DFT results

At the r2SCAN meta-GGA level, cubic W₂MoRu [Fm3̄m] (with the lattice vectors of Nb₂MoRu) shows a wavenumber of the lowest-lying optical phonon at the Brillouin zone centre (negative if imaginary) of -91.98 1/cm.
At the r²SCAN+U level, monoclinic lithium cerium tetraphosphate [C2/c] shows a mean Bader basin volume V_Bader of Li of 3.1 Å3, a mean Bader basin volume V_Bader of Ce of 17.5 Å3, a mean Bader basin volume V_Bader of P of 2.8 Å3 and a mean Bader basin volume V_Bader of O of 16.4 Å3.
At the r2SCAN meta-GGA level, tetragonal ScTiPd₄Al₂ [P4/mmm] shows a Ti quadrupolar coupling constant CQ (absolute value) of 2.51 MHz, a highest-frequency Ti NQR line of 0.538 MHz, a zz component of the Pd electric-field-gradient tensor in its principal axis system of 1.45 ×10²¹ V/m², an asymmetry parameter η of the Pd EFG tensor of 0.06, a Pd quadrupolar coupling constant CQ (absolute value) of 23.1 MHz and a highest-frequency Pd NQR line of 6.91 MHz.
According to HSE06 hybrid DFT, orthorhombic La₂TaON₃ [Immm] has a theoretical band gap Eg of 1.3 eV.
According to r2SCAN meta-GGA, tetragonal Ru₂Ni₄Al₂C [P4/mmm] has a mean density of states in a window of roughly ±0.4 eV centred on EF of 0.725 states/eV per atom.
At the r²SCAN+U level, monoclinic Rb₂GaNpBr₆ [P2₁/c] shows a net spin moment of 0.4 μB/atom.
According to r²SCAN+rVV10, monoclinic NH₄NbO(C₂O₄)₂·4H₂O [P2₁/m] has an energy above hull (E_hull) of 43 meV atom⁻¹, a cohesive energy of the solid of 4.70 eV atom⁻¹ and a mass density of 2.27 g/cm^3.
At the r2SCAN meta-GGA level, tetragonal Mg₂Ir₂Ge [P4/mbm] shows a density of states at the Fermi energy including spin-orbit interaction of 0.55 per eV per atom.
According to MS2, rhombohedral thallium bismuth ditelluride [R3̄m] has an average volume per atom of 34 Å^3/atom.
According to r²SCAN+rVV10, monoclinic K₂AcPuS₄ [P2/m] has a hole effective mass along the b axis of 2.5 m₀, a mh* along a of 5.8 m₀ and an out-of-plane hole effective mass (⊥ ab) of 42 m₀.
At the HSE03 level, the (110) facet of tetragonal In₃Te [P4/mmm] (t_film = 5.6 Å) shows a mean density of states in a window of roughly ±0.2 eV centred on EF of 0.467 states/eV per atom.
At the r²SCAN+rVV10 level, monoclinic barium tetrathiophosphate [P2₁/c] shows a modulus of rigidity of 20.0 GPa, a modulus of elasticity of 50.7 GPa, a Poisson's ratio ν of 0.27, a mass density of 3.64 g/cm^3, a B of 36.2 GPa and a universal elastic anisotropy (AU) of 0.33.
According to r2SCAN meta-GGA, tetragonal Zr₈NiCu₃ [P4/mmm] has an interband imaginary permittivity ε″ at 3 eV of 13 and an interband imaginary permittivity ε″ at 5 eV of 9.6.
According to r²SCAN+rVV10 with HSE06 band edges, Pt vacancy in PtS2 [R-3m] (in the growth that favours it most) has an E_form at the VBM (q = +2) of 2.71 eV, an E_form at the VBM (q = +1) of 2.35 eV, an E_form at the VBM (q = 0) of 2.87 eV, an E_form at the VBM (q = -1) of 4.51 eV, an E_form at the VBM (q = -2) of 6.31 eV and an E_form at the VBM (q = -3) of 8.71 eV.
At the r2SCAN meta-GGA level, orthorhombic Zr₅Ga₂Sn₂ [Cmce] shows an ωp of 2.33 eV, a r.m.s. Fermi speed of 2.52 ×10⁵ m/s, a product of resistivity and mean free path of 24.9 ×10⁻¹⁶ Ω m², a smallest principal plasma frequency of 1.46 eV, a plasma frequency along the direction where it is highest of 2.86 eV and a product of resistivity and electron mean free path along the most favourable axis of 17.2 ×10⁻¹⁶ Ω m².
At the r2SCAN meta-GGA level, K2In2SnO6 [C2/m] shows a conduction-band effective mass of 0.36 m₀.
At the PET-OMAD-S (machine-learned potential) level, tetragonal Ge₁₃C [I4̄m2] (-2% biaxial strain parallel to (001)) shows a wavenumber of the lowest-lying optical phonon at the Brillouin zone centre (negative if imaginary) of 43.92 1/cm.
At the r²SCAN+U+rVV10 shifted to the HSE06 gap level, trigonal TlBiMnBr₆ [P3̄1c] shows a n(0) of 2.12, a high-frequency relative permittivity of 4.50, a RI at 589 nm of 2.23, a long-wavelength Δn of 0.035, an optical anisotropy Δn (589 nm) of 0.042 and an Abbe number (νd) of 13.
At the r2SCAN meta-GGA level, MgCu2-type PrNi₂ shows a bulk modulus B of 116 GPa.
At the r2SCAN meta-GGA level, tetragonal NdNi₂Ge₂ [I4/mmm] shows a zz component of the Ni electric-field-gradient tensor in its principal axis system of 0.52 ×10²¹ V/m², an asymmetry parameter η of the Ni EFG tensor of 0.00, a Ni quadrupolar coupling constant CQ (absolute value) of 2.04 MHz, a highest-frequency Ni NQR line of 1.02 MHz, a zz component of the Ge electric-field-gradient tensor in its principal axis system of 9.01 ×10²¹ V/m² and an asymmetry parameter η of the Ge EFG tensor of 0.00.
According to r2SCAN meta-GGA, rhombohedral Ta₂AuC [R3̄m] has a R(450 nm) of 44 %, a R(550 nm) of 51 %, a R(633 nm) of 55 % and a R(650 nm) of 55 %.
According to HSE06 hybrid DFT, monoclinic AuTe₂Cl [Cm] (remark: doubtful: it includes the strain energy of another functional's geometry) has a ΔHf of -0.3 eV atom⁻¹.
According to r²SCAN+U, Mn5SnO8 [P1] has a conduction-band effective mass of 0.80 m₀.
At the r2SCAN meta-GGA level, triclinic Ba₃CaGeN₄ [P1̄] shows a mass density of 5.18 g/cm^3, an energy above the convex hull of competing phases of 63 meV atom⁻¹ and a cohesive energy of the solid of 4.19 eV atom⁻¹.